Compound	Space group	Theory	Result
As2TeSeI2	Pm	r²SCAN+rVV10	formation energy relative to the convex hull 10 meV/atom; cohesion energy 2.52 eV per atom; density ρ 5.35 g cm⁻³; energy of formation including the spin-orbit interaction -0.139 eV per atom
Tl<sub>2</sub>VSe<sub>2</sub>F	P2<sub>1</sub>/m, #11	r²SCAN	formation energy relative to the convex hull 110 meV/atom; cohesion energy 3.60 eV per atom; density ρ 7.65 g cm⁻³; energy of formation including the spin-orbit interaction -1.083 eV per atom
La<sub>3</sub>RhO<sub>7</sub>	Cmcm, #63	r²SCAN	formation energy relative to the convex hull 23 meV/atom; cohesion energy 6.19 eV per atom; density ρ 6.64 g cm⁻³
KPbVCl<sub>6</sub>	P312, #149	r²SCAN+U+rVV10	formation energy relative to the convex hull 48 meV/atom; density ρ 3.21 g cm⁻³; energy of formation including the spin-orbit interaction -1.562 eV per atom